DFT results

r2SCAN meta-GGA predicts that TlMn(SeO4)2 [No. 12] has an EFG V_zz (Se) of -7.11 ×10²¹ V/m² and an EFG asymmetry parameter η at the Se site of 0.36.
r2SCAN meta-GGA predicts that Chevrel phase TmMo6Se8 has an EFG V_zz (Mo) of 3.31 ×10²¹ V/m², an EFG asymmetry parameter η at the Mo site of 0.88, a modulus of the molybdenum nuclear quadrupole coupling e²Qq/h of 1.76 MHz and a maximum molybdenum nuclear quadrupole resonance (NQR) frequency of 0.475 MHz.
r2SCAN+U gives ZnCoSnF6 [No. 149] an EFG V_zz (Zn) of 1.29 ×10²¹ V/m², an EFG asymmetry parameter η at the Zn site of 0.00, a modulus of the zinc nuclear quadrupole coupling e²Qq/h of 3.81 MHz, a maximum zinc nuclear quadrupole resonance (NQR) frequency of 1.14 MHz, an EFG V_zz (Co) of 9.58 ×10²¹ V/m² and an EFG asymmetry parameter η at the Co site of 0.00.
r2SCAN meta-GGA predicts that Ti3MoAu [No. 63] has an EFG V_zz (Mo) of -3.17 ×10²¹ V/m², an EFG asymmetry parameter η at the Mo site of 0.03, a modulus of the molybdenum nuclear quadrupole coupling e²Qq/h of 1.68 MHz and a maximum molybdenum nuclear quadrupole resonance (NQR) frequency of 0.505 MHz.
r2SCAN meta-GGA predicts that Sr3LaNb3O12 [R3] has an EFG V_zz (La) of 1.89 ×10²¹ V/m², an EFG asymmetry parameter η at the La site of 0.00, a modulus of the lanthanum nuclear quadrupole coupling e²Qq/h of 9.40 MHz and a maximum lanthanum nuclear quadrupole resonance (NQR) frequency of 2.01 MHz.
r2SCAN meta-GGA gives LaRhZn [No. 62] an EFG V_zz (Zn) of -1.19 ×10²¹ V/m², an EFG asymmetry parameter η at the Zn site of 0.56, a modulus of the zinc nuclear quadrupole coupling e²Qq/h of 3.52 MHz and a maximum zinc nuclear quadrupole resonance (NQR) frequency of 1.00 MHz.
r2SCAN meta-GGA gives Li3Sc3USe8 [No. 166] an EFG V_zz (Li) of 0.017 ×10²¹ V/m², an EFG asymmetry parameter η at the Li site of 0.79, a modulus of the lithium nuclear quadrupole coupling e²Qq/h of 0.016 MHz, a maximum lithium nuclear quadrupole resonance (NQR) frequency of 0.009 MHz, an EFG V_zz (Sc) of 0.56 ×10²¹ V/m² and an EFG asymmetry parameter η at the Sc site of 0.53.
r2SCAN meta-GGA gives Hf4O [No. 64] an EFG V_zz (O) of 0.42 ×10²¹ V/m², an EFG asymmetry parameter η at the O site of 0.95, a modulus of the oxygen nuclear quadrupole coupling e²Qq/h of 0.262 MHz and a maximum oxygen nuclear quadrupole resonance (NQR) frequency of 0.070 MHz.
r2SCAN meta-GGA gives C14 Laves phase ThMn2 an EFG V_zz (Th) of -8.09 ×10²¹ V/m², an EFG asymmetry parameter η at the Th site of 0.19, a modulus of the thorium nuclear quadrupole coupling e²Qq/h of 609 MHz and a maximum thorium nuclear quadrupole resonance (NQR) frequency of 181 MHz.
r2SCAN meta-GGA predicts that Cu4Au11Zn9 [Cmmm] has an EFG V_zz (Cu) of 1.82 ×10²¹ V/m², an EFG asymmetry parameter η at the Cu site of 0.99, a modulus of the copper nuclear quadrupole coupling e²Qq/h of 9.70 MHz and a maximum copper nuclear quadrupole resonance (NQR) frequency of 5.59 MHz.
r2SCAN+rVV10 predicts that SnC5ONH4SCl [P-1] has an EFG V_zz (N) of 5.90 ×10²¹ V/m², an EFG asymmetry parameter η at the N site of 0.68, a modulus of the nitrogen nuclear quadrupole coupling e²Qq/h of 2.91 MHz, a maximum nitrogen nuclear quadrupole resonance (NQR) frequency of 2.68 MHz, an EFG V_zz (Sn) of -24.8 ×10²¹ V/m² and an EFG asymmetry parameter η at the Sn site of 0.36.
r2SCAN meta-GGA gives ZrPt5Au2 [No. 69] an EFG V_zz (Zr) of -3.63 ×10²¹ V/m², an EFG asymmetry parameter η at the Zr site of 0.86, a modulus of the zirconium nuclear quadrupole coupling e²Qq/h of 15.4 MHz and a maximum zirconium nuclear quadrupole resonance (NQR) frequency of 4.18 MHz.
r2SCAN meta-GGA gives Li6Gd2UN6 [No. 162] an EFG V_zz (Li) of -0.118 ×10²¹ V/m², an EFG asymmetry parameter η at the Li site of 0.89, a modulus of the lithium nuclear quadrupole coupling e²Qq/h of 0.114 MHz, a maximum lithium nuclear quadrupole resonance (NQR) frequency of 0.064 MHz, an EFG V_zz (Gd) of 13.2 ×10²¹ V/m² and an EFG asymmetry parameter η at the Gd site of 0.00.
r2SCAN+rVV10 gives IrOCl3 [No. 136] an EFG V_zz (O) of 5.71 ×10²¹ V/m², an EFG asymmetry parameter η at the O site of 0.01, a modulus of the oxygen nuclear quadrupole coupling e²Qq/h of 3.54 MHz and a maximum oxygen nuclear quadrupole resonance (NQR) frequency of 1.06 MHz.
r2SCAN meta-GGA gives Au7In2SnSb2 [No. 12] an EFG V_zz (In) of -18.2 ×10²¹ V/m², an EFG asymmetry parameter η at the In site of 0.51, a modulus of the indium nuclear quadrupole coupling e²Qq/h of 339 MHz, a maximum indium nuclear quadrupole resonance (NQR) frequency of 55.3 MHz, an EFG V_zz (Sn) of -15.5 ×10²¹ V/m² and an EFG asymmetry parameter η at the Sn site of 0.41.
r2SCAN meta-GGA predicts that Cd3Al2Si3O12 [No. 230] has an EFG V_zz (Si) of -1.23 ×10²¹ V/m², an EFG asymmetry parameter η at the Si site of 0.00, an EFG V_zz (O) of 6.17 ×10²¹ V/m², an EFG asymmetry parameter η at the O site of 0.21, a modulus of the oxygen nuclear quadrupole coupling e²Qq/h of 3.82 MHz and a maximum oxygen nuclear quadrupole resonance (NQR) frequency of 1.13 MHz.
r2SCAN meta-GGA gives Ca3Co2Ge4 [No. 12] an EFG V_zz (Co) of 4.07 ×10²¹ V/m², an EFG asymmetry parameter η at the Co site of 0.81, a modulus of the cobalt nuclear quadrupole coupling e²Qq/h of 41.3 MHz and a maximum cobalt nuclear quadrupole resonance (NQR) frequency of 8.24 MHz.
r2SCAN meta-GGA gives La8Si5Sb [No. 82] an EFG V_zz (Sb) of 6.17 ×10²¹ V/m², an EFG asymmetry parameter η at the Sb site of 0.00, a modulus of the antimony nuclear quadrupole coupling e²Qq/h of 81.0 MHz and a maximum antimony nuclear quadrupole resonance (NQR) frequency of 24.3 MHz.
r2SCAN+rVV10 gives Cs3Er3US8 [No. 166] an EFG V_zz (Cs) of -15.6 ×10²¹ V/m², an EFG asymmetry parameter η at the Cs site of 0.51, a modulus of the cesium nuclear quadrupole coupling e²Qq/h of 1.29 MHz and a maximum cesium nuclear quadrupole resonance (NQR) frequency of 0.270 MHz.
r2SCAN meta-GGA gives Ta2MnCoIr2Zn2 [No. 115] an EFG V_zz (Zn) of 0.19 ×10²¹ V/m², a modulus of the zinc nuclear quadrupole coupling e²Qq/h of 0.570 MHz and a maximum zinc nuclear quadrupole resonance (NQR) frequency of 0.159 MHz.
r2SCAN meta-GGA predicts that Li4Sc3InS8 [R-3m] has an EFG V_zz (Sc) of -0.166 ×10²¹ V/m², an EFG asymmetry parameter η at the Sc site of 0.59, a modulus of the scandium nuclear quadrupole coupling e²Qq/h of 0.881 MHz, a maximum scandium nuclear quadrupole resonance (NQR) frequency of 0.182 MHz, an EFG V_zz (In) of -0.24 ×10²¹ V/m² and an EFG asymmetry parameter η at the In site of 0.00.
r2SCAN meta-GGA gives MgFe4B4 [P42/n] an EFG V_zz (Mg) of 2.61 ×10²¹ V/m², an EFG asymmetry parameter η at the Mg site of 0.00, a modulus of the magnesium nuclear quadrupole coupling e²Qq/h of 12.6 MHz, a maximum magnesium nuclear quadrupole resonance (NQR) frequency of 3.77 MHz, an EFG V_zz (Fe) of 6.25 ×10²¹ V/m² and an EFG asymmetry parameter η at the Fe site of 0.57.
r2SCAN+rVV10 predicts that Tl2U2HfSe6 [No. 12] has an EFG V_zz (Tl) of -5.57 ×10²¹ V/m², an EFG asymmetry parameter η at the Tl site of 0.12, an EFG V_zz (Hf) of -3.75 ×10²¹ V/m², an EFG asymmetry parameter η at the Hf site of 0.29, a modulus of the hafnium nuclear quadrupole coupling e²Qq/h of 306 MHz and a maximum hafnium nuclear quadrupole resonance (NQR) frequency of 65.0 MHz.
r2SCAN+U+rVV10 predicts that Tl2NiCl2F2 [No. 12] has an EFG V_zz (Cl) of -5.38 ×10²¹ V/m², an EFG asymmetry parameter η at the Cl site of 0.54, a modulus of the chlorine nuclear quadrupole coupling e²Qq/h of 10.6 MHz, a maximum chlorine nuclear quadrupole resonance (NQR) frequency of 5.57 MHz, an EFG V_zz (F) of 5.79 ×10²¹ V/m² and an EFG asymmetry parameter η at the F site of 0.21.
r2SCAN meta-GGA gives Ti4SnSb2 [No. 122] an EFG V_zz (Ti) of 1.69 ×10²¹ V/m², an EFG asymmetry parameter η at the Ti site of 0.49, a modulus of the titanium nuclear quadrupole coupling e²Qq/h of 10.1 MHz, a maximum titanium nuclear quadrupole resonance (NQR) frequency of 2.11 MHz, an EFG V_zz (Sn) of 0.29 ×10²¹ V/m² and an EFG asymmetry parameter η at the Sn site of 0.00.
r2SCAN meta-GGA predicts that Pd7AuSb2 [No. 139] has an EFG V_zz (Sb) of -8.90 ×10²¹ V/m², an EFG asymmetry parameter η at the Sb site of 0.00, a modulus of the antimony nuclear quadrupole coupling e²Qq/h of 117 MHz and a maximum antimony nuclear quadrupole resonance (NQR) frequency of 35.1 MHz.
r2SCAN meta-GGA predicts that TiPd9In2 [No. 123] has an EFG V_zz (Ti) of -0.18 ×10²¹ V/m², an EFG asymmetry parameter η at the Ti site of 0.00, a modulus of the titanium nuclear quadrupole coupling e²Qq/h of 1.06 MHz, a maximum titanium nuclear quadrupole resonance (NQR) frequency of 0.227 MHz, an EFG V_zz (In) of 1.00 ×10²¹ V/m² and an EFG asymmetry parameter η at the In site of 0.00.
r2SCAN meta-GGA gives BaZnGa2Si [No. 44] an EFG V_zz (Ba) of 5.15 ×10²¹ V/m², an EFG asymmetry parameter η at the Ba site of 0.21, a modulus of the barium nuclear quadrupole coupling e²Qq/h of 29.4 MHz, a maximum barium nuclear quadrupole resonance (NQR) frequency of 14.8 MHz, an EFG V_zz (Zn) of -2.93 ×10²¹ V/m² and an EFG asymmetry parameter η at the Zn site of 0.12.
r2SCAN+U+rVV10 gives Tl2MnBr4 [No. 11] an EFG V_zz (Mn) of 1.15 ×10²¹ V/m², an EFG asymmetry parameter η at the Mn site of 0.43, a modulus of the manganese nuclear quadrupole coupling e²Qq/h of 9.17 MHz and a maximum manganese nuclear quadrupole resonance (NQR) frequency of 2.66 MHz.
r2SCAN meta-GGA gives Sm2OSeF2 [No. 176] an EFG V_zz (O) of 1.29 ×10²¹ V/m², an EFG asymmetry parameter η at the O site of 0.13, a modulus of the oxygen nuclear quadrupole coupling e²Qq/h of 0.797 MHz, a maximum oxygen nuclear quadrupole resonance (NQR) frequency of 0.238 MHz, an EFG V_zz (Se) of -5.00 ×10²¹ V/m² and an EFG asymmetry parameter η at the Se site of 0.68.
r2SCAN meta-GGA predicts that Fe2Pt3 [Fdd2] has an EFG V_zz (Fe) of -2.33 ×10²¹ V/m² and an EFG asymmetry parameter η at the Fe site of 0.63.
r2SCAN+U gives K2NiTeO6 [R3] an EFG V_zz (Ni) of 2.88 ×10²¹ V/m², an EFG asymmetry parameter η at the Ni site of 0.00, a modulus of the nickel nuclear quadrupole coupling e²Qq/h of 11.3 MHz, a maximum nickel nuclear quadrupole resonance (NQR) frequency of 5.63 MHz, an EFG V_zz (Te) of 2.95 ×10²¹ V/m² and an EFG asymmetry parameter η at the Te site of 0.00.